DFT results

r2SCAN run on Hf4TlC2Bi3 [Amm2] finished: unit cell volume = 441.8 Å³, number of formula units Z = 2
r2SCAN run on Ta2Ca4O9 [P-3c1] finished: unit cell volume = 403.5 Å³, number of formula units Z = 2, volume per atom = 13.45 Å³
LDA run on LiGeN [P63mc] finished: unit cell volume = 69.95 Å³, number of formula units Z = 2
r2SCAN run on Pd2Th3O8 [I4/mmm] finished: unit cell volume = 365.0 Å³, number of formula units Z = 2
HSE06 run on Ga5Al3P3As4Sb [Pm] finished: unit cell volume = 363.0 Å³, number of formula units Z = 1
HSEsol run on Sn2Zn2Y [P4/nmm] finished: unit cell volume (10 atoms) = 220.6 Å³
rSCAN run on titanium digermanide [I4/mmm] finished: unit cell volume = 96.24 Å³, number of atoms in the cell = 6
PBEsol run on GaCu2CoSc4 [R-3m] finished: unit cell volume (hexagonal axes, 24 atoms) = 393.8 Å³, volume per atom = 16.41 Å³
PBE run on AlScYN3 [P3m1] finished: unit cell volume = 69.67 Å³, number of formula units Z = 1
r2SCAN run on GaBi3Se6 [Pnma] finished: unit cell volume = 1165 Å³, number of atoms in the cell = 40
r2SCANh run on SnSr3TeS7 [P6_3] finished: unit cell volume (24 atoms) = 690.5 Å³
SevenNet-l3i5 (machine-learned potential) run on alpha′-V2NaO5 finished: unit cell volume = 214.2 Å³, number of atoms in the cell = 16, volume per atom = 13.39 Å³
BEEF-vdW run on Mo5Hf [P4/mmm] finished: unit cell volume (6 atoms) = 100.1 Å³, volume per atom = 16.68 Å³
r2SCAN+rVV10 run on Li2PtSb2 [I41/amd] finished: unit cell volume = 389.2 Å³, number of atoms in the cell = 20
SCAN run on BeMgSi2P4 [I-4] finished: unit cell volume = 297.9 Å³, number of formula units Z = 2
AM05 run on zincblende cobalt mononitride finished: unit cell volume (Z = 4) = 73.68 Å³
r2SCAN run on Sc4YN5 [P4/nmm] finished: unit cell volume = 968.0 Å³, number of formula units Z = 8, volume per atom = 12.10 Å³
PBEsol run on GaCu6 [R-3m] finished: unit cell volume (hexagonal axes, 21 atoms) = 246.8 Å³, volume per atom = 11.75 Å³
PBE run on AlInSb2 [P-4m2] finished: unit cell volume = 133.9 Å³, number of atoms in the cell = 4, volume per atom = 33.47 Å³
r2SCAN run on tetraboron carbide [Cm] finished: unit cell volume = 216.6 Å³, number of formula units Z = 6, volume per atom = 7.220 Å³
r2SCAN run on CsCl-type RuSc finished: unit cell volume (Z = 1) = 32.56 Å³
HISS run on Hg3Cd2SSeTe3 [Cm] finished: unit cell volume (20 atoms) = 626.4 Å³
r2SCAN run on Al2Lu6N [Fm-3m] finished: unit cell volume = 797.1 Å³, number of atoms in the cell = 36
PBEsol run on BeCdPb2P4 [I-4] finished: unit cell volume (16 atoms) = 373.3 Å³
PET-OMat-S (machine-learned potential) run on SrEuO2 [Pm] finished: unit cell volume = 204.3 Å³, number of atoms in the cell = 12
r2SCAN run on Co4Fe4C [I4/mmm] finished: unit cell volume = 196.6 Å³, number of formula units Z = 2
r2SCAN run on Ir4RuCr4 [Imm2] finished: unit cell volume (18 atoms) = 234.0 Å³
rev-vdW-DF2 run on AuPd [P3m1] finished: unit cell volume (Z = 2) = 65.52 Å³
optB88-vdW run on WNb4 [R-3m] finished: unit cell volume (hexagonal axes) = 263.4 Å³, number of atoms in the cell = 15
SevenNet-l3i5 (machine-learned potential) run on Ni2Pd2GeSi3 [Pm] finished: unit cell volume = 112.5 Å³, number of formula units Z = 1
r2SCAN run on AlMoZr [Amm2] finished: unit cell volume (Z = 8) = 429.1 Å³
r2SCAN run on FeTi2O5 [Cmcm] finished: unit cell volume (32 atoms) = 366.4 Å³